tetragonal lead tin fluoride [P4/nmm] by HSE06 hybrid DFT -> unit cell volume (12 atoms) 207.2 Å³
hafnium ruthenium titanium silicide HfRuTiSi<sub>2</sub> [I-4m2] by DFT (PBEsol) -> unit cell volume 155.0 Å³, number of formula units Z 2, volume per atom 15.50 Å³